Computed values

With r2SCAN meta-GGA, we obtain for BaY2ZnO5 (space group Pnma) a molar heat capacity at constant volume at 50 K of 34.2 J/(mol K), a molar heat capacity at constant volume at 100 K of 89.1 J/(mol K), a molar heat capacity at constant volume at 200 K of 158.4 J/(mol K), a molar heat capacity at constant volume at 298 K of 188.1 J/(mol K), a molar heat capacity at constant volume at 600 K of 214.2 J/(mol K) and a molar heat capacity at constant volume at 1000 K of 220.5 J/(mol K). Calculations on MgZrCuAg (space group F-43m) with r2SCAN meta-GGA yield a softest optical mode frequency at q = 0 (negative if unstable) of 100.6 cm-1, a linear CTE α_avg (300 K) of 12.54 ppm/K, a Gruneisen gamma at 300 K of 1.719, a constant-pressure heat capacity (Cp) at 300 K of 97.84 J/(mol K) and an entropy at 298.15 K of 147.20 J/(mol K). Calculations on ordered Sr0.25Ca0.75TiO3 (space group Pm) with r2SCAN meta-GGA yield a molar heat capacity at constant volume at 50 K of 12.5 J/(mol K), a molar heat capacity at constant volume at 100 K of 40.0 J/(mol K), a molar heat capacity at constant volume at 200 K of 79.0 J/(mol K), a molar heat capacity at constant volume at 298 K of 98.0 J/(mol K), a molar heat capacity at constant volume at 600 K of 116.5 J/(mol K) and a molar heat capacity at constant volume at 1000 K of 121.5 J/(mol K). With PBEsol+DMFT, we obtain for an YCo2P2(100) slab (space group P4/nmm) (7.7 Å thick) a γel of 11.095 mJ/(mol K²).